Calculated properties

[HSE06+D3] C6H6In2I2Se4 (P-1), pressure: 1 GPa: crystallographic density D_x = 3.930 g cm⁻³, average distance from each atom to its closest neighbor = 1.511 Å, mean radius of the first coordination shell around the iodine site = 2.094 Å
[r2SCAN+rVV10] amorphous 63TiO2·23.3Ta2O5·13.7Al2O3 (remark: a learned potential made the glass): dens. = 5.282 g cm⁻³, Young modulus = 99.715 GPa, mean cation coordination number = 5.322, average bond length = 1.920 Å, E_form = -3.154 eV atom⁻¹
[DFT-r2SCAN] Ag2 Se5 Sr2 Ti1 (C2/m): crystallographic density D_x = 5.676 g cm⁻³, average distance from each atom to its closest neighbor = 2.702 Å, length of lattice vector a = 13.22 Å, unit-cell edge length b = 3.998 Å, lattice parameter c = 10.64 Å, angle between the a and c axes of the conventional cell = 119.8 °
[DFT-r2SCAN] GdCu2In (Fm-3m): crystallographic density D_x = 9.08 g cm⁻³, ΔE vs. competing phases = 42 meV/atom, cohesive energy per atom = 3.88 eV atom⁻¹, electronic DOS g(E_F) = 0.35 per eV per atom
[DFT-r2SCAN] H2 Ru1 Th1 (P-6m2): crystallographic density D_x = 10.17 g cm⁻³, cohesive energy per atom = 4.35 eV atom⁻¹, electronic DOS g(E_F) = 0.317 per eV per atom
[DFT-r2SCAN] In8Ge7O24(CO4) (Pm): crystallographic density D_x = 5.71 g cm⁻³, ΔE vs. competing phases = 49 meV/atom, cohesive energy per atom = 4.77 eV atom⁻¹
[r2SCAN+rVV10] B1 F6 In3 (Cmcm): crystallographic density D_x = 4.19 g cm⁻³
[DFT-r2SCAN] Cu1 La2 Pt1 (Pmc2_1): crystallographic density D_x = 8.86 g cm⁻³, ΔE vs. competing phases = 13 meV/atom, cohesive energy per atom = 5.08 eV atom⁻¹, electronic DOS g(E_F) = 0.87 per eV per atom